Simulation summary

compound  space group  theory  result
wurtzite HgSe  -  DFT-PBEsol  cell volume 115.0 Å³; number of atoms in the cell 4
Re2S3Se  P-3m1  PBE+D3(BJ)  cell volume (12 atoms) 207.9 Å³
Ce2PmSm3N6  C2/m, monoclinic  DFT (r2SCAN)  cell volume (24 atoms) 389.3 Å³
Zn3S2Se  P-3m1, trigonal  PET-OMat-S (machine-learned potential)  cell volume 105.4 Å³; number of atoms in the cell 6
2H-CdI2  -  r2SCAN+D4  cell volume 109.9 Å³; number of formula units Z 1; volume per atom 36.64 Å³
AlMoN2  P-3m1, trigonal  DFT-PBEsol  cell volume (Z = 1) 36.43 Å³
Cu6Ir3Pt  P-6m2, hexagonal  PBE+D3(BJ)-ATM  cell volume (10 atoms) 130.6 Å³
RbY(TeO3)2  Pnma, orthorhombic  DFT (r2SCAN)  cell volume (40 atoms) 727.2 Å³
KNa2VF6  P21/c, monoclinic  r2SCAN+U  cell volume 284.2 Å³; number of atoms in the cell 20; volume per atom 14.21 Å³
α-quartz GeO2  P3121, trigonal  SevenNet-l3i5 (machine-learned potential)  cell volume (9 atoms) 129.7 Å³
In3SbTe2  Immm, orthorhombic  DFT-PBEsol  cell volume (Z = 2) 341.6 Å³; volume per atom 28.47 Å³
ZrTiMoCu  F-43m, cubic  DFT (r2SCAN)  cell volume (16 atoms) 262.6 Å³; volume per atom 16.41 Å³
LiTe3  Im-3m  r2SCAN+rVV10  cell volume 226.8 Å³; number of formula units Z 2
Na2Ag2F9  Cm, monoclinic  DFT (r2SCAN)  cell volume 332.3 Å³; number of formula units Z 2; volume per atom 12.78 Å³
ZnGa2Se4  P-42m, tetragonal  hybrid DFT (HSE06)  cell volume 169.2 Å³; number of formula units Z 1; volume per atom 24.18 Å³
Pb3GeSe4  P4/mmm, tetragonal  PET-OMAD-S (machine-learned potential)  cell volume (8 atoms) 215.0 Å³
BaCa8P6  R-3, rhombohedral  MACE-MPA-0 (machine-learned potential)  cell volume (hexagonal axes, Z = 3) 1258 Å³
Ba3SrAsBiO  Imm2, orthorhombic  HISS  cell volume (14 atoms) 472.3 Å³; volume per atom 33.73 Å³
TaNbRu3Co3  P4mm  DFT-PBEsol  cell volume (Z = 1) 103.9 Å³; volume per atom 12.98 Å³
CsNa2As  Fm-3m, cubic  MACE-MPA-0 (machine-learned potential)  cell volume (Z = 4) 458.4 Å³; volume per atom 28.65 Å³
FeB2  P6/mmm, hexagonal  OFR2  cell volume (Z = 1) 21.45 Å³
Y3Ge6N11  P4bm, tetragonal  DFT (r2SCAN)  cell volume 537.6 Å³; number of atoms in the cell 40
Ba2Ni2CuN2  C2/c, monoclinic  DFT-PBEsol  cell volume (Z = 4) 532.0 Å³
SrPbTi2O6  Pmm2, orthorhombic  MACE-MPA-0 (machine-learned potential)  cell volume (Z = 1) 128.6 Å³
Ru2Cu  I4/mcm  PET-OMat-S (machine-learned potential)  cell volume (12 atoms) 161.7 Å³
CdIn2SnSb4  I-42m, tetragonal  r2SCAN+rVV10  cell volume (Z = 2) 552.6 Å³; volume per atom 34.54 Å³
RaRuO3  Pm-3m, cubic  DFT (r2SCAN)  cell volume 67.60 Å³; number of formula units Z 1
Pb3MgS3Se  R3m, rhombohedral  DFT (r2SCAN)  cell volume (hexagonal axes) 600.5 Å³; number of formula units Z 3
Ca5Fe3O12  P1, triclinic  DFT (r2SCAN)  cell volume 228.6 Å³; number of atoms in the cell 20
Hf2O  Pnnm  DFT-PBEsol  cell volume 89.69 Å³; number of formula units Z 2; volume per atom 14.95 Å³
2H-BaCoO3  -  DFT (r2SCAN)  cell volume (10 atoms) 130.4 Å³; volume per atom 13.04 Å³
Bi2O2Se  I4/mmm  SCAN  cell volume 185.7 Å³; number of formula units Z 2